Computed values

Formula; Symmetry; Method; Result
tetragonal YPt₃Sn; I4mm; r2SCAN; "Vzz at the Y nucleus 9.54 ×10²¹ V/m²; asymmetry parameter η of the Y EFG tensor 0.00; Vzz at the Sn nucleus -17.8 ×10²¹ V/m²; asymmetry parameter η of the Sn EFG tensor 0.00"
orthorhombic Ba₂ScP₂; Ibam; r2SCAN+rVV10; "Vzz at the Ba nucleus -8.19 ×10²¹ V/m²; asymmetry parameter η of the Ba EFG tensor 0.01; magnitude of the Ba quadrupole coupling constant 46.7 MHz; highest zero-field quadrupole resonance frequency of the Ba nuclei 23.4 MHz; Vzz at the Sc nucleus -3.44 ×10²¹ V/m²; asymmetry parameter η of the Sc EFG tensor 0.36"